Computed values

PET-OMat-S (machine-learned potential) gives La3Cr2N6 [I4/mmm] a cell volume V of 297.0 Å³ and a number of formula units Z of 2.
DFT-PBEsol gives GaAl4PAs4 [Imm2] a volume of the unit cell (20 atoms) of 445.8 Å³ and a volume per atom of 22.29 Å³.